DFT results

r2SCAN gives MnRhAl2 (I4/mmm, tetragonal) a calculated density of 6.45 g/cm3, an energy above the convex hull of competing phases of 52 meV/atom, a cohesive energy E_c of 4.66 eV/atom and a total density of states (TDOS) at E_F of 0.38 per eV per atom.
r²SCAN+rVV10 gives Y2MoO7 (P21/c, monoclinic) a calculated density of 4.73 g/cm3, an energy above the convex hull of competing phases of 88 meV/atom and a cohesive energy E_c of 6.32 eV/atom.
a learned potential predicts that amorphous Si73La27 oxide has a mass density (ρ) of 3.371 g/cm3, an atomic number density ρ_0 of 66.158 atoms/nm³ and an average cation CN of 4.754.
r2SCAN gives NbOF (P-1, triclinic) a calculated density of 5.11 g/cm3, an energy above the convex hull of competing phases of 50 meV/atom and a cohesive energy E_c of 6.18 eV/atom.